Calculated properties

We ran PET-OMat-S (machine-learned potential) on zinc-blende SiSn and found that its cell volume is 223.8 Å³ and its number of formula units Z is 4.

When Mg$_2$Ta$_2$Ir$_3$Pt [P4$_2$/mcm] is calculated with PBE, the cell volume is 253.4 Å³ and the number of atoms in the cell is 16.

When HgCdTe2 [I-42d] is calculated with r2SCAN+rVV10, the cell volume is 554.6 Å³ and the number of formula units Z is 4.

We ran GFN1-xTB (tight binding) on Ti$_3$GeO$_8$ [P3m1] and found that its cell volume (12 atoms) is 251.8 Å³ and its volume per atom is 20.98 Å³.

We ran PBE on PtNi3Al4 [P4/mmm] and found that its cell volume (Z = 1) is 102.4 Å³.

When HfFeCo [Imma] is calculated with r2SCAN, the cell volume (Z = 4) is 168.8 Å³.

We ran r2SCAN on Ta2VMnFe2Sb3 [P3m1] and found that its cell volume is 157.6 Å³ and its number of formula units Z is 1.

When Th$_2$Zn [I4/mcm] is calculated with PBEsol, the cell volume (12 atoms) is 308.1 Å³.

We ran r2SCAN on NbIr$_2$Cu [I4/mmm] and found that its cell volume (Z = 2) is 115.7 Å³.

When CaSc5Mn3 [P21/m] is calculated with r2SCAN, the cell volume is 825.5 Å³ and the number of atoms in the cell is 36.

We ran PBE+D3(BJ) on InSbTe3 [R3m] and found that its cell volume (hexagonal axes) is 461.9 Å³ and its number of atoms in the cell is 15.

When Ta₄TiWMo₁₀ [Cmmm] is calculated with HSE06, the cell volume (32 atoms) is 511.3 Å³.

We ran PET-OMAD-S (machine-learned potential) on CdHg3S4 [P-43m] and found that its cell volume (8 atoms) is 201.3 Å³ and its volume per atom is 25.17 Å³.

We ran MS-PBEl on V$_3$Al$_4$ [Immm] and found that its cell volume (14 atoms) is 203.9 Å³.

When VIrRhCo [Pmmm] is calculated with AM05, the cell volume is 49.72 Å³ and the number of atoms in the cell is 4.

When RuCo$_3$ [R$\bar{3}$m] is calculated with SevenNet-l3i5 (machine-learned potential), the cell volume (hexagonal axes, 12 atoms) is 142.8 Å³.

When CoAu$_4$Mg$_3$ [I4/mmm] is calculated with SevenNet-l3i5 (machine-learned potential), the cell volume (Z = 2) is 278.0 Å³ and the volume per atom is 17.38 Å³.

When Sr2HfFeO6 [P4/mmm] is calculated with PBEsol, the cell volume is 121.7 Å³, the number of atoms in the cell is 10 and the volume per atom is 12.17 Å³.

When VZn$_6$ [Fm$\bar{3}$m] is calculated with r2SCAN, the cell volume is 435.1 Å³ and the number of formula units Z is 4.

When In$_2$O$_2$Te [I4/mmm] is calculated with SevenNet-0 (machine-learned potential), the cell volume is 178.1 Å³ and the number of formula units Z is 2.

We ran r2SCAN+rVV10 on Mg$_3$CdO$_4$ [P$\bar{4}$3m] and found that its cell volume is 102.2 Å³, its number of formula units Z is 1 and its volume per atom is 12.77 Å³.

When BaSrZn$_2$Ge$_2$ [P$\bar{3}$m1] is calculated with r2SCAN, the cell volume is 155.9 Å³, the number of atoms in the cell is 6 and the volume per atom is 25.98 Å³.

We ran PBEsol on Ca$_4$Fe$_4$P$_4$CN$_3$ [I4mm] and found that its cell volume (32 atoms) is 425.8 Å³.

We ran LAK on RaCaScNbO$_6$ [F$\bar{4}$3m] and found that its cell volume (40 atoms) is 562.1 Å³ and its volume per atom is 14.05 Å³.

When In3BSb4 [P-43m] is calculated with LDA, the cell volume is 230.5 Å³ and the number of formula units Z is 1.

We ran r2SCAN+rVV10 on Cu2InTe2S [Cc] and found that its cell volume (24 atoms) is 593.8 Å³.

We ran LDA on MgAl$_2$SnO$_6$ [R3] and found that its cell volume (hexagonal axes) is 285.1 Å³ and its number of formula units Z is 3.

We ran r2SCAN on Th$_2$NiSi$_2$ [C2/m] and found that its cell volume (20 atoms) is 430.0 Å³.

We ran r2SCAN+rVV10 on CdInSbTe [R3m] and found that its cell volume (hexagonal axes) is 416.2 Å³, its number of atoms in the cell is 12 and its volume per atom is 34.68 Å³.

We ran r2SCAN+rVV10 on KBa$_4$Nb$_3$S$_{12}$ [P2$_1$] and found that its cell volume (40 atoms) is 1259 Å³ and its volume per atom is 31.47 Å³.

We ran PET-OMat-S (machine-learned potential) on GaInSb$_2$ [P3m1] and found that its cell volume is 133.4 Å³ and its number of formula units Z is 1.

When TiMoCN [R3m] is calculated with AM05, the cell volume (hexagonal axes, Z = 3) is 117.1 Å³.